Calculated properties

r2SCAN+U run on CeSc(BO3)2 (space group R-3) finished: VB1–VB2 splitting in the spin channel of the VBM = 2.41 eV, ΔE to VB top of opposite spin = 2.42 eV
r2SCAN run on NaCrP₂S₆ (space group No. 14) finished: VB1–VB2 splitting in the spin channel of the VBM = 0.00 eV
r2SCAN+rVV10 run on C4H4CuN4O6 (space group Pmna) finished: VB1–VB2 splitting in the spin channel of the VBM = 0.00 eV
r2SCAN run on K₂Cu(SeO₄)₂·6H₂O Tutton's salt finished: VB1–VB2 splitting in the spin channel of the VBM = 0.00 eV, ΔE to VB top of opposite spin = 0.67 eV